{"formula": "tetragonal NiMnTa4", "sg": "I422, #97", "xc": "r2SCAN meta-GGA", "energy above hull [meV/atom]": 83, "cohesive energy [eV/atom]": 6.71, "states at Fermi level [per eV per atom]": 0.78, "unenhanced Sommerfeld coefficient [mJ/(mol K²)]": 10.98, "density [g/cm³]": 14.65, "formation energy with spin-orbit coupling [eV/atom]": -0.100}
{"formula": "hexagonal Zn6NbHf2", "sg": "P6/mmm, #191", "xc": "r2SCAN meta-GGA", "energy above hull [meV/atom]": 58, "cohesive energy [eV/atom]": 3.32, "states at Fermi level [per eV per atom]": 0.58, "unenhanced Sommerfeld coefficient [mJ/(mol K²)]": 12.33, "density [g/cm³]": 9.68, "formation energy with spin-orbit coupling [eV/atom]": -0.211}
{"formula": "tetragonal GaZn7Ca2", "sg": "P-4m2, #115", "xc": "r2SCAN meta-GGA", "energy above hull [meV/atom]": 33, "cohesive energy [eV/atom]": 2.02, "states at Fermi level [per eV per atom]": 0.39, "unenhanced Sommerfeld coefficient [mJ/(mol K²)]": 9.3, "density [g/cm³]": 5.43}
{"formula": "cubic Pd2CuO4", "sg": "Fd-3m, #227", "xc": "r2SCAN meta-GGA", "energy above hull [meV/atom]": 121, "cohesive energy [eV/atom]": 3.84, "states at Fermi level [per eV per atom]": 0.42, "unenhanced Sommerfeld coefficient [mJ/(mol K²)]": 6.93, "density [g/cm³]": 7.09}
{"formula": "orthorhombic ordered CaMg0.5Zn0.5", "sg": "Cmcm, #63", "xc": "r2SCAN meta-GGA", "energy above hull [meV/atom]": 11, "cohesive energy [eV/atom]": 2.00, "states at Fermi level [per eV per atom]": 0.71, "unenhanced Sommerfeld coefficient [mJ/(mol K²)]": 3.36, "density [g/cm³]": 2.52}
{"formula": "Au2Zn2Al", "sg": "Pmmn", "xc": "r2SCAN meta-GGA", "energy above hull [meV/atom]": 51, "cohesive energy [eV/atom]": 2.94, "states at Fermi level [per eV per atom]": 0.30, "unenhanced Sommerfeld coefficient [mJ/(mol K²)]": 3.50, "density [g/cm³]": 10.61, "formation energy with spin-orbit coupling [eV/atom]": -0.284}
{"formula": "orthorhombic SnAg3Sr4", "sg": "Pmm2, #25", "xc": "r2SCAN meta-GGA", "energy above hull [meV/atom]": 74, "cohesive energy [eV/atom]": 2.77, "states at Fermi level [per eV per atom]": 0.65, "unenhanced Sommerfeld coefficient [mJ/(mol K²)]": 12.32, "density [g/cm³]": 5.05, "formation energy with spin-orbit coupling [eV/atom]": -0.389}
{"formula": "monoclinic Pd8ZrMg2", "sg": "C2/m, #12", "xc": "r2SCAN meta-GGA", "energy above hull [meV/atom]": 59, "cohesive energy [eV/atom]": 4.41, "states at Fermi level [per eV per atom]": 0.51, "unenhanced Sommerfeld coefficient [mJ/(mol K²)]": 13.2, "density [g/cm³]": 9.54}
{"formula": "tetragonal Rh6VNb", "sg": "P4/mmm, #123", "xc": "r2SCAN meta-GGA", "energy above hull [meV/atom]": 14, "cohesive energy [eV/atom]": 5.96, "states at Fermi level [per eV per atom]": 0.51, "unenhanced Sommerfeld coefficient [mJ/(mol K²)]": 9.60, "density [g/cm³]": 11.33}
{"formula": "monoclinic Ga2Zn2Cu5", "sg": "C2/m, #12", "xc": "r2SCAN meta-GGA", "energy above hull [meV/atom]": 45, "cohesive energy [eV/atom]": 3.20, "states at Fermi level [per eV per atom]": 0.25, "unenhanced Sommerfeld coefficient [mJ/(mol K²)]": 5.31, "density [g/cm³]": 8.25}
{"formula": "orthorhombic PdY2", "sg": "Pnma, #62", "xc": "r2SCAN meta-GGA", "energy above hull [meV/atom]": 5, "cohesive energy [eV/atom]": 4.74, "states at Fermi level [per eV per atom]": 1.07, "unenhanced Sommerfeld coefficient [mJ/(mol K²)]": 7.56, "density [g/cm³]": 6.16}
{"formula": "TiTaZn4", "sg": "Pmmm", "xc": "r2SCAN meta-GGA", "energy above hull [meV/atom]": 104, "cohesive energy [eV/atom]": 3.21, "states at Fermi level [per eV per atom]": 0.48, "unenhanced Sommerfeld coefficient [mJ/(mol K²)]": 6.72, "density [g/cm³]": 9.06, "formation energy with spin-orbit coupling [eV/atom]": -0.122}
{"formula": "Y3Au2In2", "sg": "Cmmm", "xc": "r2SCAN meta-GGA", "energy above hull [meV/atom]": 61, "cohesive energy [eV/atom]": 4.21, "states at Fermi level [per eV per atom]": 0.56, "unenhanced Sommerfeld coefficient [mJ/(mol K²)]": 9.24, "density [g/cm³]": 8.66, "formation energy with spin-orbit coupling [eV/atom]": -0.799}
{"formula": "rhombohedral Ce3Cm5N8", "sg": "R-3m, #166", "xc": "r2SCAN meta-GGA", "energy above hull [meV/atom]": 0.0, "cohesive energy [eV/atom]": 5.94, "states at Fermi level [per eV per atom]": 0.43, "unenhanced Sommerfeld coefficient [×10⁻⁴ k_B/K per atom]": 1.21, "density [g/cm³]": 11.39, "net moment [μB per formula unit]": 0.00}
{"formula": "Ti4Nb2C3Sb3", "sg": "C2/c", "xc": "r2SCAN meta-GGA", "energy above hull [meV/atom]": 20, "cohesive energy [eV/atom]": 5.86, "states at Fermi level [per eV per atom]": 0.52, "unenhanced Sommerfeld coefficient [mJ/(mol K²)]": 14.6, "density [g/cm³]": 7.05, "formation energy with spin-orbit coupling [eV/atom]": -0.689}
{"formula": "tetragonal PrCeSbO2", "sg": "I4mm, #107", "xc": "r2SCAN meta-GGA", "energy above hull [meV/atom]": 0.0, "states at Fermi level [per eV per atom]": 0.51, "unenhanced Sommerfeld coefficient [mJ/(mol K²)]": 6.00, "density [g/cm³]": 6.75, "net moment without the 4f moments of Pr [μB per formula unit]": 0.00, "formation energy with spin-orbit coupling [eV/atom]": -2.877}
{"formula": "monoclinic GaZn2Ba2", "sg": "C2/m, #12", "xc": "r2SCAN meta-GGA", "energy above hull [meV/atom]": 49, "cohesive energy [eV/atom]": 2.26, "states at Fermi level [per eV per atom]": 0.76, "unenhanced Sommerfeld coefficient [mJ/(mol K²)]": 8.95, "density [g/cm³]": 5.36}
{"formula": "Ni5Pd5Pt2", "sg": "C2/m", "xc": "r2SCAN meta-GGA", "energy above hull [meV/atom]": 43, "cohesive energy [eV/atom]": 4.61, "states at Fermi level [per eV per atom]": 1.03, "unenhanced Sommerfeld coefficient [mJ/(mol K²)]": 29.3, "density [g/cm³]": 12.58, "formation energy with spin-orbit coupling [eV/atom]": -0.015}
{"formula": "tetragonal Fe4LaSi4", "sg": "I4/m, #87", "xc": "r2SCAN meta-GGA", "energy above hull [meV/atom]": 63, "cohesive energy [eV/atom]": 4.93, "states at Fermi level [per eV per atom]": 0.66, "unenhanced Sommerfeld coefficient [mJ/(mol K²)]": 14.13, "density [g/cm³]": 5.84}
{"formula": "Y3Ir2In", "sg": "P4/mmm", "xc": "r2SCAN meta-GGA", "energy above hull [meV/atom]": 32, "cohesive energy [eV/atom]": 5.63, "states at Fermi level [per eV per atom]": 0.44, "unenhanced Sommerfeld coefficient [mJ/(mol K²)]": 6.24, "density [g/cm³]": 9.51, "formation energy with spin-orbit coupling [eV/atom]": -0.780}
{"formula": "monoclinic ZnPtCa3", "sg": "P21/c, #14", "xc": "r2SCAN meta-GGA", "energy above hull [meV/atom]": 68, "cohesive energy [eV/atom]": 3.22, "states at Fermi level [per eV per atom]": 0.62, "unenhanced Sommerfeld coefficient [mJ/(mol K²)]": 7.35, "density [g/cm³]": 4.73, "formation energy with spin-orbit coupling [eV/atom]": -0.529}
{"formula": "rhombohedral CaSr6Ba12", "sg": "R-3, #148", "xc": "r2SCAN meta-GGA", "energy above hull [meV/atom]": 47, "cohesive energy [eV/atom]": 1.94, "states at Fermi level [per eV per atom]": 1.07, "unenhanced Sommerfeld coefficient [mJ/(mol K²)]": 47.7, "density [g/cm³]": 3.01}
{"formula": "tetragonal ordered LaMg0.5Zn1.5Cu2", "sg": "P-4m2, #115", "xc": "r2SCAN meta-GGA", "energy above hull [meV/atom]": 67, "cohesive energy [eV/atom]": 3.16, "states at Fermi level [per eV per atom]": 0.71, "unenhanced Sommerfeld coefficient [mJ/(mol K²)]": 8.35, "density [g/cm³]": 6.63}
{"formula": "VPd14Zn", "sg": "P4/mmm", "xc": "r2SCAN meta-GGA", "energy above hull [meV/atom]": 18, "cohesive energy [eV/atom]": 4.14, "states at Fermi level [per eV per atom]": 1.08, "unenhanced Sommerfeld coefficient [mJ/(mol K²)]": 40.5, "density [g/cm³]": 11.33}